DFT results

| Formula | Space group | Theory | Result |
|---|---|---|---|
| Cs3BeF5 | I4/mcm | DFT-HSE06 | calculated bandgap energy 8.04 eV |
| TaFeCo | Imma | DFT-r2SCAN | volume-normalized absorption cross section of a small nanosphere in water (400–700 nm) 12 μm²/μm³; volume-normalized absorption cross section of a small nanosphere in water (700–1350 nm) 3.7 μm²/μm³ |